rhombohedral BeB5P3 (R3m); DFT-PBE; mass density: 2.80 g/cm^3; energy above the lowest-energy combination of other phases: 296 meV per atom; E_coh: 5.09 eV per atom
Ta3W2 (I4/mmm); DFT-PBEsol; mass density: 18.07 g/cm^3; total DOS at the Fermi energy: 0.87 per eV per atom